DFT results

According to r2SCAN, Laves phase U2Fe3Ge has a density of 12.7 g/cm³.
According to r2SCAN, BaCaSn in Pnma has a density of 4.30 g/cm³, an energy above competing phases of -58 meV/atom and a cohesive energy of 3.27 eV/atom.
At the r²SCAN+rVV10 level, cubic Li5IrPt4In6 in F-43m, cubic shows a density of 10.66 g/cm³, an energy above competing phases of 67 meV/atom, a cohesive energy of 4.02 eV/atom and a states at Fermi level of 0.37 per eV per atom.
At the r2SCAN level, hexagonal Sc2In in P63/mmc, hexagonal shows a density of 4.92 g/cm³, an energy above competing phases of -31 meV/atom, a cohesive energy of 3.96 eV/atom and a states at Fermi level of 0.88 per eV per atom.
According to r²SCAN+rVV10, trigonal BaSn2S2 in P-3m1, trigonal has a density of 4.24 g/cm³, an energy above competing phases of 97 meV/atom, a cohesive energy of 4.19 eV/atom and a states at Fermi level of 0.02 per eV per atom.
According to r2SCAN, V13Fe2 in P-1 has a density of 6.68 g/cm³.
According to r²SCAN+rVV10, amorphous Hf65Zr35 oxynitride with 39% N (remark: a learned potential made the glass) has a density of 8.37 g/cm³.
According to r²SCAN+rVV10, hexagonal NH4Ni(HCO2)3 in P63, hexagonal has a density of 1.92 g/cm³ and a cohesive energy of 4.56 eV/atom.
At the r²SCAN+U level, rhombohedral Ba3Fe2O6 in R-3c, rhombohedral shows a density of 5.08 g/cm³ and an energy above competing phases of 28 meV/atom.
At the r²SCAN+rVV10 level, Mg5CrAs4 in R3m shows a density of 3.88 g/cm³, an energy above competing phases of 61 meV/atom, a cohesive energy of 3.15 eV/atom and a states at Fermi level of 0.10 per eV per atom.
At the PBEsol level, tetragonal Nb2Mn4GeSi in P4/mmm, tetragonal shows a density of 8.286 g/cm³, a mean distance to the nearest neighbour of 2.525 Å, a lattice constant a of 4.252 Å, a lattice constant c of 5.612 Å and a mean distance from the Nb site to its 14 nearest neighbours of 2.743 Å.
At the r2SCAN level, Mg2ZnAs2 in P3m1 shows a density of 4.38 g/cm³, an energy above competing phases of 9 meV/atom and a cohesive energy of 2.73 eV/atom.
At the r2SCAN level, tetragonal K2MgSiS4 in I-42m, tetragonal shows a density of 2.289 g/cm³, a mean distance to the nearest neighbour of 2.442 Å, a lattice constant a of 7.716 Å, a lattice constant c of 6.308 Å and a mean distance from the Si site to its 4 nearest neighbours of 2.150 Å.
At the r2SCAN level, tetragonal Cd2SnSiAs4 in I-4, tetragonal shows a density of 5.34 g/cm³, an energy above competing phases of 3 meV/atom and a cohesive energy of 2.89 eV/atom.
According to PBEsol, tetragonal Au3CuCl4 in I-42m, tetragonal has a density of 7.087 g/cm³, a mean distance to the nearest neighbour of 2.376 Å, a lattice constant a of 5.733 Å, a lattice constant c of 11.35 Å and a mean distance from the Au site to its 4 nearest neighbours of 2.549 Å.
At the r2SCAN level, AlB2-type zirconium diboride shows a density of 6.07 g/cm³, an energy above competing phases of -279 meV/atom, a cohesive energy of 7.09 eV/atom and a states at Fermi level of 0.09 per eV per atom. Experimentally, ZrB2 (P6/mmm) has a density of 6.2 g/cm³ and a cohesive energy of 7.11 eV per atom (hexagonal, atomization energy from thermochemical data at 298 K).